Computed values

formula & space group & method & heat capacity at constant pressure at 300 K by r2SCAN [J/(mol K)] \\
\hline
BaV3O8 & P21/m & r2SCAN, quasi-harmonic to first order, at constant pressure, with the electrons' part, if any & 224 \\
La2NiSnO6 & P21/c & r2SCAN, quasi-harmonic to first order, at constant pressure, with the electrons' part, if any & 207 \\
TiNb3O6 & R-3 & r2SCAN, quasi-harmonic to first order, at constant pressure, with the electrons' part, if any & 192 \\
LiNi4Zn8 & I4/mmm & r2SCAN, quasi-harmonic to first order, at constant pressure, with the electrons' part, if any & 313 \\
CoBO3 & R-3c & r2SCAN, quasi-harmonic to first order, at constant pressure, with the electrons' part, if any & 71.5 \\
Sc2InAl2 & P4/mbm & r2SCAN, quasi-harmonic to first order, at constant pressure, with the electrons' part, if any & 118.0 \\
Ca2Al3O6 & I-43m & r2SCAN, quasi-harmonic to first order, at constant pressure, with the electrons' part, if any & 192 \\
GaTi3N2 & P63/mmc & r2SCAN, quasi-harmonic to first order, at constant pressure, with the electrons' part, if any & 121.8 \\
SiOS & I41/a & r2SCAN, quasi-harmonic to first order, at constant pressure, with the electrons' part, if any & 53.1 \\
LaRu2P2 & I4/mmm & r2SCAN, quasi-harmonic to first order, at constant pressure, with the electrons' part, if any & 114.5 \\
HfZrCu2 & P1 & r2SCAN, quasi-harmonic to first order, at constant pressure, with the electrons' part, if any & 99.6 \\
Cr4GeSe8 & F-43m & r2SCAN, quasi-harmonic to first order, at constant pressure, with the electrons' part, if any & 309 \\